DFT results

Ca$_3$Ir$_2$Si$_4$ (#12)
functional: r2SCAN
unscreened plasma energy of the conduction electrons: 3.14 eV
minimum unscreened plasma energy over polarizations: 2.20 eV
lowest volume plasmon energy E$_p$: 16.21 eV
solar absorptivity of the opaque material: 52 %
visible transmittance T$_{vis}$ at a film thickness of 10 nm: 34 %
bandwidth of hyperbolic dispersion: 0.00 eV

CaAu$_{11}$In (#12)
functional: r2SCAN
unscreened plasma energy of the conduction electrons: 5.32 eV
minimum unscreened plasma energy over polarizations: 4.57 eV
−ε′/ε″ (633 nm): 1.3
solar absorptivity of the opaque material: 28 %
visible transmittance T$_{vis}$ at a film thickness of 10 nm: 37 %
bandwidth of hyperbolic dispersion: 0.00 eV

La$_3$Mg$_4$Pt$_4$ (#71)
functional: r2SCAN
unscreened plasma energy of the conduction electrons: 3.13 eV
minimum unscreened plasma energy over polarizations: 2.66 eV
lowest volume plasmon energy E$_p$: 11.29 eV
−ε′/ε″ (633 nm): 0.46
solar absorptivity of the opaque material: 39 %
visible transmittance T$_{vis}$ at a film thickness of 10 nm: 35 %

Ca2Pd2Au15 (R-3m)
functional: r2SCAN
unscreened plasma energy of the conduction electrons: 5.54 eV
minimum unscreened plasma energy over polarizations: 5.09 eV
−ε′/ε″ (633 nm): 0.61
solar absorptivity of the opaque material: 34 %
visible transmittance T$_{vis}$ at a film thickness of 10 nm: 34 %
bandwidth of hyperbolic dispersion: 0.00 eV